Computed values

AgLiTe (F-43m) / HSEsol / cell volume (12 atoms) 277.8 Å³
Bi5Hg2Li3Na2 (I4mm) / r²SCAN+rVV10 / cell volume 606.5 Å³ / number of atoms in the cell 24 / volume per atom 25.27 Å³
NiMo (Pmma) / r2SCAN meta-GGA / cell volume (Z = 2) 51.51 Å³ / volume per atom 12.88 Å³
Li3Ce2PaS6 (C2/m) / r2SCAN meta-GGA / cell volume (Z = 2) 530.2 Å³
A15 vanadium-gallium (Pm-3n) / r2SCAN meta-GGA / cell volume (8 atoms) 107.8 Å³
Zn3Hg2S3Se2 (Cm) / Stillinger-Weber (force field) / cell volume 457.7 Å³ / number of formula units Z 2
MnVP2 (P-3m1) / PET-OMat-S (machine-learned potential) / cell volume (Z = 1) 51.12 Å³ / volume per atom 12.78 Å³
Cd3HgZn3S7 (R3m) / r2SCAN meta-GGA / cell volume (hexagonal axes) 960.9 Å³ / number of formula units Z 3